DFT results

Within r2SCAN+rVV10, Cr2AuTe4 in Fd-3m is found to have a field gradient Vzz (Au) of 0.00 ×10²¹ V/m², a field gradient Vzz (Cr) of -0.53 ×10²¹ V/m², a field gradient's asymmetry (Cr) of 0.00, a quadrupole coupling size (Cr) of 1.92 MHz, a highest NQR line (Cr) of 0.958 MHz and a field gradient Vzz (Te) of 13.1 ×10²¹ V/m².
Within r²SCAN, a randomly substituted solid solution of CaSn0.125Zr0.875O3 in Pnma is found to have a mean nearest neighbour distances (Sn–O) of 2.07 Å and a mean nearest neighbour distances (Zr–O) of 2.10 Å.
Within r²SCAN, Ga3AlSe3S2 in Cm is found to have a density of 4.808 g/cm³, a mean distance to the nearest neighbour of 2.493 Å, a lattice constant a of 12.65 Å, a lattice constant b of 3.641 Å, a lattice constant c of 9.170 Å and a β of the conventional cell of 118.5 °.
Ga2Zr2Y in P4/mbm was studied in r²SCAN, where its field gradient Vzz (Ga) equals -3.20 ×10²¹ V/m², its field gradient's asymmetry (Ga) equals 0.08, its quadrupole coupling size (Ga) equals 13.2 MHz and its highest NQR line (Ga) equals 6.63 MHz.
TaLiO3 in Pnma was studied in r2SCAN with HSE06 band edges, where its n type limit below conduction band equals -0.25 eV.
In2Zn3Te6 in C2 was studied in Slack's formula on r2SCAN+U's elastic constants, where its lattice thermal conductivity at 300 K by Slack's formula equals 2.1 W/(m K).
Within r2SCAN-L, HfCrPt6 in P4/mmm is found to have a volume of 15.8 Å³ per atom.
SrZn in Cmcm was studied in r²SCAN, where its volume equals 31.3 Å³ per atom.
Within r²SCAN, NaBiCd2O4 in I-4m2 is found to have a formation energy of -1.31 eV per atom.
Within HSE06+SOC, chalcopyrite GaAgSe2 in I-42d is found to have a undoped Seebeck coefficient (900 K) of -569 μV/K.
Within r²SCAN, Pd8GaSn2 in Immm is found to have a field gradient Vzz (Ga) of -1.20 ×10²¹ V/m², a field gradient's asymmetry (Ga) of 0.33, a quadrupole coupling size (Ga) of 4.96 MHz, a highest NQR line (Ga) of 2.52 MHz, a field gradient Vzz (Sn) of -3.99 ×10²¹ V/m² and a field gradient's asymmetry (Sn) of 0.20.
Within r²SCAN, RuKCsO4 in P2_1/m is found to have a largest spin moment within a sphere of 0.80 μB.
Within an optimally tuned hybrid (PBE-based), KSrCaNF2 in P3m1 is found to have a tuned share of exact exchange at short range of 18.0 % and a spread of the Wannier function that it's tuned on of 2.29 Å².
Ti2Te3 in C2/m was studied in r²SCAN, where its electrons per atom (filled shells, Ti 3d) equals 2.9, its band centre from the Fermi level (filled shells, Ti 3d) equals -1.97 eV, its electrons per atom (filled shells, Te 5s) equals 1.8, its band centre from the Fermi level (filled shells, Te 5s) equals -11.58 eV, its electrons per atom (filled shells, Te 5p) equals 4.5 and its band centre from the Fermi level (filled shells, Te 5p) equals -3.26 eV.
Al2GaP3 in Cc was studied in r²SCAN, where its field gradient Vzz (Ga) equals -0.191 ×10²¹ V/m², its field gradient's asymmetry (Ga) equals 0.88, its quadrupole coupling size (Ga) equals 0.790 MHz and its highest NQR line (Ga) equals 0.443 MHz.
NaAlSiSe4 in I-4 was studied in HSE06, where its lowest optical phonon at the zone centre (negative if imaginary) equals 62.94 cm⁻¹.
Within r²SCAN, Ir5FeMg2Si2 in P4/mbm is found to have a field gradient Vzz (Si) of -1.88 ×10²¹ V/m².
YPbKBr6 in P-31c was studied in r2SCAN+rVV10 shifted to the HSE06 gap, where its refractive index at long wavelengths equals 1.88, its electronic permittivity equals 3.52, its refractive index at 589 nm equals 1.93, its birefringence at long wavelengths equals 0.049, its birefringence at 589 nm equals 0.058 and its Abbe number equals 22.
Within r2SCAN+rVV10, SnIn2CaTe4 in P2/m (temperature: 300 K) is found to have a cubic forces at classical thermal displacements percent of harmonic of 28, a four phonon percent of heat carrying phonons scattering of 21 and a tunnelling percent of conductivity of 20.
Within r²SCAN, K2H6SiO6 in R-3 is found to have an electron effective mass of 0.46 electron masses.
Within r²SCAN, Mg8RhZn2 in C2/m is found to have a mean Bader charge (Mg) of 1.39 e, a mean Bader charge (Rh) of -5.07 e and a mean Bader charge (Zn) of -3.05 e.
Within r²SCAN, Cu3POSe3 in Cm is found to have a calculated least direct gap of 0.74 eV.
Within PBEsol+U, MgCd2Nd in Fm-3m is found to have a volume of 24.9 Å³ per atom.
Within r²SCAN, Rb3P6N11 in P4_132 is found to have a bulk over shear modulus of 1.17, a longitudinal sound speed of 6.60 km/s, a transverse sound speed of 4.17 km/s, a mean sound speed of 4.59 km/s, a Debye temperature of 559 K and a minimum lattice thermal conductivity of 1.4 W/(m K).